DFT-r2SCAN run on tetragonal Pt6Tl2P (I4/mmm, no. 139) finished: magnetization M = 0.00 μ_B/atom
DFT-r2SCAN run on monoclinic Cs2SnTeS2 (C2/m, no. 12) finished: high-frequency dielectric constant ε∞ (r2SCAN) = 3.75
r2SCAN+rVV10 run on BaCaCl8 (P-1) finished: calculated density = 2.68 g/cm³, cohesive energy per atom = 3.27 eV/atom
DFT-PBEsol run on B1 barium sulphide, ε_biax = -2.4% in the (110) plane finished: B0 = 53 GPa; vs lab value: unstrained BaS (Fm-3m): bulk modulus 55.1 GPa (diamond-anvil powder XRD)